PBE+U gives Mn3FeF10 (P2_1/c, #14) a volume of the unit cell of 388.9 Å³ and a number of atoms in the cell of 28.

LDA gives Mn3NbFe2 (P4/mmm, #123) (remark: doubtful: it relaxed to a cell whose proportions differ from the given one's by over 8%) a unit cell volume (6 atoms) of 69.10 Å³.

LDA gives SiGe15 (P3m1) a cell volume of 346.4 Å³, a number of formula units Z of 1 and a volume per atom of 21.65 Å³.

HSE06 gives YBiNb2O8 (I-4, #82) a unit cell volume (24 atoms) of 307.8 Å³.

r2SCAN predicts that CaRu2GeP (I4mm, #107) has a cell volume V (Z = 2) of 169.5 Å³ and a volume per atom of 16.95 Å³.

r2SCAN predicts that AlSn3C3N (Pm, #6) has a cell volume V (Z = 1) of 117.9 Å³.

PBEsol predicts that HfNb (R-3m, #166) has a conventional cell volume (hexagonal axes) of 118.1 Å³ and a number of formula units Z of 3.

r2SCAN+rVV10 predicts that CuIn2Se4 (Fd-3m, #227) has a unit-cell volume of 1326 Å³ and a number of atoms in the cell of 56.

PBE predicts that Mg2ZnAs2 (P-4m2, #115) has a volume of the unit cell (Z = 1) of 100.6 Å³ and a volume per atom of 20.12 Å³.

r2SCAN predicts that RaN2 (C2/c) has a cell volume V (Z = 4) of 243.7 Å³.

PET-OMAD-S (machine-learned potential) predicts that SrNiPb2 (Cmcm, #63) has a unit cell volume (Z = 4) of 418.8 Å³.

PBEsol gives LaYO3 (P21/m) a unit cell volume (10 atoms) of 145.6 Å³.

r2SCAN+rVV10 predicts that defect chalcopyrite CdGa2Se4 (I-4) has a cell volume (Z = 2) of 357.0 Å³.

MACE-MPA-0 (machine-learned potential) gives CsMg3CdAs3 (Pmm2, #25) a unit cell volume (8 atoms) of 222.9 Å³.

r2SCAN+rVV10 gives CsY10O10 (P4/nmm, #129) a unit-cell volume of 987.4 Å³ and a number of atoms in the cell of 42.

PET-OMat-S (machine-learned potential) gives WSi2C3 (Cmc2_1, #36) a unit cell volume of 270.3 Å³, a number of formula units Z of 4 and a volume per atom of 11.26 Å³.

r2SCAN+U gives Lu3CrO6 (R-3) a unit cell volume (hexagonal axes, 60 atoms) of 765.0 Å³.

BEEF-vdW predicts that MnPd9Au2 (P4/mmm) has a unit cell volume (12 atoms) of 193.8 Å³.

SG4 predicts that BaScGeF (P4/nmm, #129) has a unit cell volume of 195.9 Å³ and a number of atoms in the cell of 8.

BEEF-vdW predicts that Pd2SiGe2 (Cm, #8) has a conventional cell volume of 370.2 Å³ and a number of formula units Z of 4.

r2SCAN gives Th5Np3S8 (R-3m) a conventional cell volume (hexagonal axes, 48 atoms) of 1103 Å³.

r2SCAN+rVV10 predicts that Pr3Au3Sb4 (I-43d, #220) has a unit cell volume (Z = 4) of 1024 Å³.

PBE predicts that K2In2IClBr2 (P4mm, #99) has a cell volume V of 285.8 Å³, a number of formula units Z of 1 and a volume per atom of 35.72 Å³.

r2SCAN predicts that BSb (P4_2/mnm, #136) has a cell volume V of 153.2 Å³ and a number of atoms in the cell of 8.

PBE gives CoAs2 (Pnnm, #58) a volume of the unit cell of 94.34 Å³ and a number of formula units Z of 2.

r2SCAN+D3(BJ) predicts that Ba2LaO3F (P4/nmm, #129) has a cell volume V (Z = 2) of 286.6 Å³ and a volume per atom of 20.47 Å³.

r2SCAN predicts that CaC6 (P6/mmm, #191) has a unit cell volume of 72.80 Å³ and a number of formula units Z of 1.

SevenNet-l3i5 (machine-learned potential) predicts that TiCo (Pnma, #62) has a conventional cell volume of 106.6 Å³ and a number of formula units Z of 4.

Stillinger-Weber (force field) gives Zn6SeS2Te3 (P31m, #157) a unit cell volume (Z = 1) of 296.4 Å³.

PET-OMAD-S+D3(BJ) (machine-learned potential) predicts that Ga2ScAlO6 (P1, #1) has a volume of the unit cell of 211.4 Å³, a number of formula units Z of 2 and a volume per atom of 10.57 Å³.

r2SCAN+rVV10 gives NiCu4P2 (P4/mmm, #123) a unit cell volume (Z = 1) of 85.33 Å³ and a volume per atom of 12.19 Å³.

PET-OMat-S (machine-learned potential) gives In2GaAl3Sb6 (P3m1, #156) a unit cell volume (12 atoms) of 387.2 Å³ and a volume per atom of 32.26 Å³.